Calculated properties

Hf2InN (space group R3m, no. 160) by PBEsol => bulk resistivity × MFP, directional mean 17.30 10⁻¹⁶ Ω m², (ρλ)_ab 15.19 10⁻¹⁶ Ω m², c-axis resistivity–mean free path product 23.93 10⁻¹⁶ Ω m², Hill-averaged Poisson ratio 0.246, polycrystalline longitudinal sound velocity 4.782 km/s, aggregate shear-wave velocity VS 2.775 km/s